{"formula": "TiRuO4", "sg": "I4_1md", "xc": "r²SCAN+U", "maximum spin polarization of the current over all directions [%]": 15, "largest altermagnetic band splitting [eV]": 0.66, "average AM spin splitting [eV]": 0.213, "altermagnetic (AM) stabilisation energy ΔE = min(E_non-AM) − min(E_AM) [meV per magnetic atom]": 23.4}
{"formula": "CeMnCl3F3", "sg": "Cc", "xc": "r²SCAN+U", "remark": "not an altermagnet", "maximum spin polarization of the current over all directions [%]": 0.00, "largest altermagnetic band splitting [eV]": 0.00, "average AM spin splitting [eV]": 0.000}